Calculated properties

the Pd-Fe compound PdFe₃ (space group Fm-3m, no. 225) was studied in DFT-PBE, where its total magnetic moment equals 8.61 μB/formula unit.

Within DFT-HSE06, alpha-GaAsO4 (space group P3121) is found to have a total magnetic moment of 0.00 μB/formula unit.